Calculated properties

| formula | symmetry | method | n type limit below conduction band [eV] |
|---|---|---|---|
| Cd1 K2 O6 Se2 | R-3m | r2SCAN with HSE06 band edges | 2.15 |
| BiInS3 | Pnma | r2SCAN+rVV10 with HSE06 band edges | -0.08 |